Simulation summary

With PBEsol, we obtain for cubic ordered CsCd₀.₅Zn₀.₅F₃ (Fm-3m, no. 225) a polycrystalline Poisson's ratio ν (Hill average) of 0.307, a polycrystalline longitudinal elastic wave velocity vl of 4.389 km s⁻¹, a polycrystalline transverse sound velocity of 2.316 km s⁻¹ and a Debye temperature from elastic constants of 304.9 K.
Calculations on a neutral scandium-on-silver antisite (Sc_Ag) (next to 6 Ag and 8 Sc) in tetragonal Sc₂Ag₃ (I4/mmm, no. 139) (25-atom host supercell) with r2SCAN+D3(BJ)-ATM+SOC yield a mean density of states in a window of roughly ±0.4 eV centred on EF of 0.752 states/eV per atom.